Calculated properties

Na6Ge2S7 [C2/c], electrons in the conduction band
functional: r2SCAN+SOC
Seebeck coefficient at 300 K and a carrier concentration of 1e+18 cm⁻³: -391 μV K⁻¹
Seebeck coefficient at 300 K and a carrier concentration of 1e+19 cm⁻³: -201 μV K⁻¹
Seebeck coefficient at 300 K and a carrier concentration of 1e+20 cm⁻³: -57 μV K⁻¹

GaSiTe3 [P-31m], electrons in the conduction band
functional: r2SCAN+SOC
remark: The undoped crystal's own electrons and holes change the coefficient by 10 μV/K or more up to 10¹⁸ per cm³ at 300 K, up to 10¹⁹ at 600 K and up to 10²⁰ at 900 K, and the second set's often at heavier doping and lower temperature too. Those values hang on the gap, and on giving electrons and holes the same relaxation time. r2SCAN usually makes a gap too narrow. HSE06 gives these bands a gap of 0.42 eV
Seebeck coefficient at 300 K and a carrier concentration of 1e+18 cm⁻³: -275 μV K⁻¹
Seebeck coefficient at 300 K and a carrier concentration of 1e+19 cm⁻³: -286 μV K⁻¹
Seebeck coefficient at 300 K and a carrier concentration of 1e+20 cm⁻³: -117 μV K⁻¹
Seebeck coefficient at 300 K and a carrier concentration of 1e+21 cm⁻³: -29 μV K⁻¹

SmBi2O4I [P4/mmm], electrons in the conduction band
functional: DFT-HSE06
Seebeck coefficient at 300 K and a carrier concentration of 1e+18 cm⁻³: -319 μV K⁻¹
Seebeck coefficient at 300 K and a carrier concentration of 1e+19 cm⁻³: -140 μV K⁻¹
Seebeck coefficient at 300 K and a carrier concentration of 1e+20 cm⁻³: -38 μV K⁻¹

Mg2CdZnS4 [I-42m], holes
functional: HSE06+SOC
Seebeck coefficient at 300 K and a carrier concentration of 1e+18 cm⁻³: 619 μV K⁻¹
Seebeck coefficient at 300 K and a carrier concentration of 1e+19 cm⁻³: 422 μV K⁻¹
Seebeck coefficient at 300 K and a carrier concentration of 1e+20 cm⁻³: 238 μV K⁻¹
Seebeck coefficient at 300 K and a carrier concentration of 1e+21 cm⁻³: 95 μV K⁻¹

AgSO3F [P21], holes
functional: r2SCAN+SOC
remark: The holes are so heavy that they may hop rather than move in bands, which the calculation assumes
Seebeck coefficient at 300 K and a carrier concentration of 1e+18 cm⁻³: 719 μV K⁻¹
Seebeck coefficient at 300 K and a carrier concentration of 1e+19 cm⁻³: 520 μV K⁻¹
Seebeck coefficient at 300 K and a carrier concentration of 1e+20 cm⁻³: 322 μV K⁻¹
Seebeck coefficient at 300 K and a carrier concentration of 1e+21 cm⁻³: 124 μV K⁻¹

Bi4O7 [P-1], electrons in the conduction band
functional: r2SCAN+SOC
Seebeck coefficient at 300 K and a carrier concentration of 1e+18 cm⁻³: -540 μV K⁻¹
Seebeck coefficient at 300 K and a carrier concentration of 1e+19 cm⁻³: -343 μV K⁻¹
Seebeck coefficient at 300 K and a carrier concentration of 1e+20 cm⁻³: -156 μV K⁻¹
Seebeck coefficient at 300 K and a carrier concentration of 1e+21 cm⁻³: -36 μV K⁻¹

Bi3AsS6 [P2_1/m], p-type carriers
functional: HSE06+SOC
Seebeck coefficient at 300 K and a carrier concentration of 1e+18 cm⁻³: 626 μV K⁻¹
Seebeck coefficient at 300 K and a carrier concentration of 1e+19 cm⁻³: 428 μV K⁻¹
Seebeck coefficient at 300 K and a carrier concentration of 1e+20 cm⁻³: 231 μV K⁻¹
Seebeck coefficient at 300 K and a carrier concentration of 1e+21 cm⁻³: 46 μV K⁻¹

TlH2PO4 [P21/c], holes
functional: HSE06+SOC
Seebeck coefficient at 300 K and a carrier concentration of 1e+18 cm⁻³: 629 μV K⁻¹
Seebeck coefficient at 300 K and a carrier concentration of 1e+19 cm⁻³: 432 μV K⁻¹
Seebeck coefficient at 300 K and a carrier concentration of 1e+20 cm⁻³: 239 μV K⁻¹
Seebeck coefficient at 300 K and a carrier concentration of 1e+21 cm⁻³: 89 μV K⁻¹

ZnWO4 [P2/c], electrons
functional: r2SCAN+SOC
Seebeck coefficient at 300 K and a carrier concentration of 1e+18 cm⁻³: -555 μV K⁻¹
Seebeck coefficient at 300 K and a carrier concentration of 1e+19 cm⁻³: -358 μV K⁻¹
Seebeck coefficient at 300 K and a carrier concentration of 1e+20 cm⁻³: -176 μV K⁻¹
Seebeck coefficient at 300 K and a carrier concentration of 1e+21 cm⁻³: -61 μV K⁻¹

TeSe2 [R-3m], electrons in the conduction band
functional: r2SCAN+SOC
remark: The undoped crystal's own electrons and holes change the coefficient by 10 μV/K or more up to 10¹⁸ per cm³ at 300 K, up to 10¹⁹ at 600 K and up to 10²⁰ at 900 K, and the second set's often at heavier doping and lower temperature too. Those values hang on the gap, and on giving electrons and holes the same relaxation time. r2SCAN usually makes a gap too narrow. HSE06 gives these bands a gap of 0.32 eV
Seebeck coefficient at 300 K and a carrier concentration of 1e+18 cm⁻³: -217 μV K⁻¹
Seebeck coefficient at 300 K and a carrier concentration of 1e+19 cm⁻³: -114 μV K⁻¹
Seebeck coefficient at 300 K and a carrier concentration of 1e+20 cm⁻³: -40 μV K⁻¹

AgZnAsS3 [Cc], electrons in the conduction band
functional: r2SCAN+SOC
Seebeck coefficient at 300 K and a carrier concentration of 1e+18 cm⁻³: -521 μV K⁻¹
Seebeck coefficient at 300 K and a carrier concentration of 1e+19 cm⁻³: -332 μV K⁻¹
Seebeck coefficient at 300 K and a carrier concentration of 1e+20 cm⁻³: -188 μV K⁻¹
Seebeck coefficient at 300 K and a carrier concentration of 1e+21 cm⁻³: -81 μV K⁻¹

PbAlO(BO3) [Pnma], electrons
functional: HSE06+SOC
Seebeck coefficient at 300 K and a carrier concentration of 1e+18 cm⁻³: -633 μV K⁻¹
Seebeck coefficient at 300 K and a carrier concentration of 1e+19 cm⁻³: -435 μV K⁻¹
Seebeck coefficient at 300 K and a carrier concentration of 1e+20 cm⁻³: -240 μV K⁻¹
Seebeck coefficient at 300 K and a carrier concentration of 1e+21 cm⁻³: -70 μV K⁻¹

SrSeO4 [P21/c], electrons
functional: r2SCAN+SOC
Seebeck coefficient at 300 K and a carrier concentration of 1e+18 cm⁻³: -415 μV K⁻¹
Seebeck coefficient at 300 K and a carrier concentration of 1e+19 cm⁻³: -223 μV K⁻¹
Seebeck coefficient at 300 K and a carrier concentration of 1e+20 cm⁻³: -75 μV K⁻¹

Sn4TeS3 [Pm], holes
functional: r2SCAN+SOC
remark: The undoped crystal's own electrons and holes change the coefficient by 10 μV/K or more up to 10¹⁸ per cm³ at 600 K and up to 10¹⁹ at 900 K, and the second set's often at heavier doping and lower temperature too. Those values hang on the gap, and on giving electrons and holes the same relaxation time. r2SCAN usually makes a gap too narrow. HSE06 gives these bands a gap of 0.66 eV
Seebeck coefficient at 300 K and a carrier concentration of 1e+18 cm⁻³: 480 μV K⁻¹
Seebeck coefficient at 300 K and a carrier concentration of 1e+19 cm⁻³: 280 μV K⁻¹
Seebeck coefficient at 300 K and a carrier concentration of 1e+20 cm⁻³: 85 μV K⁻¹

Na3Sn2ClF6 [R-3c], electrons in the conduction band
functional: HSE06+SOC
Seebeck coefficient at 300 K and a carrier concentration of 1e+18 cm⁻³: -588 μV K⁻¹
Seebeck coefficient at 300 K and a carrier concentration of 1e+19 cm⁻³: -390 μV K⁻¹
Seebeck coefficient at 300 K and a carrier concentration of 1e+20 cm⁻³: -192 μV K⁻¹
Seebeck coefficient at 300 K and a carrier concentration of 1e+21 cm⁻³: -42 μV K⁻¹

Ag2CdSiTe4 [I-42m], p-type carriers
functional: HSE06+SOC
Seebeck coefficient at 300 K and a carrier concentration of 1e+18 cm⁻³: 384 μV K⁻¹
Seebeck coefficient at 300 K and a carrier concentration of 1e+19 cm⁻³: 215 μV K⁻¹
Seebeck coefficient at 300 K and a carrier concentration of 1e+20 cm⁻³: 104 μV K⁻¹
Seebeck coefficient at 300 K and a carrier concentration of 1e+21 cm⁻³: 46 μV K⁻¹

SbAsTeSe2 [R3m], holes
functional: HSE06+SOC
Seebeck coefficient at 300 K and a carrier concentration of 1e+18 cm⁻³: 333 μV K⁻¹
Seebeck coefficient at 300 K and a carrier concentration of 1e+19 cm⁻³: 197 μV K⁻¹
Seebeck coefficient at 300 K and a carrier concentration of 1e+20 cm⁻³: 145 μV K⁻¹
Seebeck coefficient at 300 K and a carrier concentration of 1e+21 cm⁻³: 39 μV K⁻¹

BaAsS2 [P2_1/c], electrons in the conduction band
functional: HSE06+SOC
Seebeck coefficient at 300 K and a carrier concentration of 1e+18 cm⁻³: -528 μV K⁻¹
Seebeck coefficient at 300 K and a carrier concentration of 1e+19 cm⁻³: -332 μV K⁻¹
Seebeck coefficient at 300 K and a carrier concentration of 1e+20 cm⁻³: -152 μV K⁻¹
Seebeck coefficient at 300 K and a carrier concentration of 1e+21 cm⁻³: -32 μV K⁻¹

ZrTi2N4 [Cmcm], p-type carriers
functional: r2SCAN+SOC
remark: The undoped crystal's own electrons and holes change the coefficient by 10 μV/K or more up to 10²¹ per cm³ at 300 K, up to 10²¹ at 600 K and up to 10²¹ at 900 K, and the second set's often at heavier doping and lower temperature too. Those values hang on the overlap, and on giving electrons and holes the same relaxation time. r2SCAN can close a real gap. HSE06 gives these bands no gap
Seebeck coefficient at 300 K and a carrier concentration of 1e+18 cm⁻³: 2 μV K⁻¹
Seebeck coefficient at 300 K and a carrier concentration of 1e+19 cm⁻³: 3 μV K⁻¹
Seebeck coefficient at 300 K and a carrier concentration of 1e+20 cm⁻³: 3 μV K⁻¹
Seebeck coefficient at 300 K and a carrier concentration of 1e+21 cm⁻³: 13 μV K⁻¹

Bi2(SO4)3 (dibismuth trisulfate) [C2/c], electrons in the conduction band
functional: r2SCAN+SOC
remark: The electrons are so heavy that they may hop rather than move in bands, which the calculation assumes
Seebeck coefficient at 300 K and a carrier concentration of 1e+18 cm⁻³: -708 μV K⁻¹
Seebeck coefficient at 300 K and a carrier concentration of 1e+19 cm⁻³: -509 μV K⁻¹
Seebeck coefficient at 300 K and a carrier concentration of 1e+20 cm⁻³: -311 μV K⁻¹
Seebeck coefficient at 300 K and a carrier concentration of 1e+21 cm⁻³: -118 μV K⁻¹

InPO4·H2O [P-1], holes
functional: HSE06+SOC
remark: The holes are so heavy that they may hop rather than move in bands, which the calculation assumes
Seebeck coefficient at 300 K and a carrier concentration of 1e+18 cm⁻³: 728 μV K⁻¹
Seebeck coefficient at 300 K and a carrier concentration of 1e+19 cm⁻³: 530 μV K⁻¹
Seebeck coefficient at 300 K and a carrier concentration of 1e+20 cm⁻³: 334 μV K⁻¹
Seebeck coefficient at 300 K and a carrier concentration of 1e+21 cm⁻³: 150 μV K⁻¹

MgSc2HfO6 [R3], p-type carriers
functional: r2SCAN+SOC
remark: The holes are so heavy that they may hop rather than move in bands, which the calculation assumes
Seebeck coefficient at 300 K and a carrier concentration of 1e+18 cm⁻³: 828 μV K⁻¹
Seebeck coefficient at 300 K and a carrier concentration of 1e+19 cm⁻³: 630 μV K⁻¹
Seebeck coefficient at 300 K and a carrier concentration of 1e+20 cm⁻³: 432 μV K⁻¹
Seebeck coefficient at 300 K and a carrier concentration of 1e+21 cm⁻³: 238 μV K⁻¹

high-pressure orthorhombic iron tetraphosphide, p-type carriers
functional: r2SCAN+SOC
remark: The undoped crystal's own electrons and holes change the coefficient by 10 μV/K or more up to 10¹⁸ per cm³ at 900 K, and the second set's often at heavier doping and lower temperature too. Those values hang on the gap, and on giving electrons and holes the same relaxation time. r2SCAN usually makes a gap too narrow. HSE06 gives these bands a gap of 1.81 eV
Seebeck coefficient at 300 K and a carrier concentration of 1e+18 cm⁻³: 571 μV K⁻¹
Seebeck coefficient at 300 K and a carrier concentration of 1e+19 cm⁻³: 375 μV K⁻¹
Seebeck coefficient at 300 K and a carrier concentration of 1e+20 cm⁻³: 194 μV K⁻¹
Seebeck coefficient at 300 K and a carrier concentration of 1e+21 cm⁻³: 64 μV K⁻¹

Pb3SnTe4 [Pm-3m], electrons in the conduction band
functional: r2SCAN+SOC
remark: The undoped crystal's own electrons and holes change the coefficient by 10 μV/K or more up to 10¹⁹ per cm³ at 300 K, up to 10¹⁹ at 600 K and up to 10²⁰ at 900 K, and the second set's often at heavier doping and lower temperature too. Those values hang on the overlap, and on giving electrons and holes the same relaxation time. r2SCAN can close a real gap. HSE06 gives these bands no gap
Seebeck coefficient at 300 K and a carrier concentration of 1e+18 cm⁻³: -5 μV K⁻¹
Seebeck coefficient at 300 K and a carrier concentration of 1e+19 cm⁻³: -56 μV K⁻¹
Seebeck coefficient at 300 K and a carrier concentration of 1e+20 cm⁻³: -55 μV K⁻¹